Calculated properties

In3MgRh in Cmcm, no. 63 / r²SCAN / ρλ figure of merit along the worst transport axis: 16.6 ×10⁻¹⁶ Ω m²
LaYPdZn in Amm2 / r²SCAN / ρλ figure of merit along the worst transport axis: 19.0 ×10⁻¹⁶ Ω m²
AlAu4Ga2Y in R-3m, no. 166 / r²SCAN / ρλ figure of merit along the worst transport axis: 17.7 ×10⁻¹⁶ Ω m²
BaC2Ru2 in Fddd, no. 70 / r²SCAN / ρλ figure of merit along the worst transport axis: 64.3 ×10⁻¹⁶ Ω m²
AsMn2Pt9 in P4/mmm, no. 123 / r²SCAN / ρλ figure of merit along the worst transport axis: 15.7 ×10⁻¹⁶ Ω m² / spin polarization of the current: 31 %
Mo6TaV in Cmmm, no. 65 / r²SCAN / ρλ figure of merit along the worst transport axis: 9.25 ×10⁻¹⁶ Ω m²
NiPt3Rh4 in I4/mmm, no. 139 / r²SCAN / ρλ figure of merit along the worst transport axis: 6.44 ×10⁻¹⁶ Ω m² / spin polarization of the current: -27 %
C3Ho2Mo2 in C2/m, no. 12 / r²SCAN / ρλ figure of merit along the worst transport axis: 44.5 ×10⁻¹⁶ Ω m²
Ca4Cu in C2/m, no. 12 / r²SCAN / ρλ figure of merit along the worst transport axis: 24.5 ×10⁻¹⁶ Ω m²
AgSe5Sr2Zr in Cmc21, no. 36 / r2SCAN+rVV10 / ρλ figure of merit along the worst transport axis: 334 ×10⁻¹⁶ Ω m²
GaPt6Zn8 in R-3, no. 148 / r²SCAN / ρλ figure of merit along the worst transport axis: 12.8 ×10⁻¹⁶ Ω m²
Cu4Ga2Sc3 in P-3m1, no. 164 / r²SCAN / ρλ figure of merit along the worst transport axis: 19.9 ×10⁻¹⁶ Ω m²
Al7Ni2Y3 in R-3m, no. 166 / r²SCAN / ρλ figure of merit along the worst transport axis: 24.9 ×10⁻¹⁶ Ω m²
La2CuGeN in P21/m / r²SCAN / ρλ figure of merit along the worst transport axis: 91.0 ×10⁻¹⁶ Ω m²
Ag3AlBa2Ga4 in P-4m2, no. 115 / r²SCAN / ρλ figure of merit along the worst transport axis: 35.3 ×10⁻¹⁶ Ω m²
BaGaIn4Mg2 in R-3m, no. 166 / r²SCAN / ρλ figure of merit along the worst transport axis: 40.3 ×10⁻¹⁶ Ω m²
Ca3Hf2N6Np in C2/m, no. 12 / r²SCAN / ρλ figure of merit along the worst transport axis: 194 ×10⁻¹⁶ Ω m²
As7Nb9Pd in P-6, no. 174 / r²SCAN / ρλ figure of merit along the worst transport axis: 74.8 ×10⁻¹⁶ Ω m²
Ca5Ga5Sn in P-6m2, no. 187 / r²SCAN / ρλ figure of merit along the worst transport axis: 39.1 ×10⁻¹⁶ Ω m²
Si3SrZn4 in P4/mmm, no. 123 / r²SCAN / ρλ figure of merit along the worst transport axis: 26.6 ×10⁻¹⁶ Ω m²
NiRh3Ti4 in P4/mmm, no. 123 / r²SCAN / ρλ figure of merit along the worst transport axis: 8.06 ×10⁻¹⁶ Ω m²
Ba3NaO6Pd in R-3c, no. 167 / r²SCAN / ρλ figure of merit along the worst transport axis: 71.9 ×10⁻¹⁶ Ω m² / spin polarization of the current: -99 %
Ac2RhSi3 in Fmmm, no. 69 / r²SCAN / ρλ figure of merit along the worst transport axis: 68.2 ×10⁻¹⁶ Ω m²
CuSnU in P63/mmc, no. 194 / r²SCAN / ρλ figure of merit along the worst transport axis: 83.9 ×10⁻¹⁶ Ω m²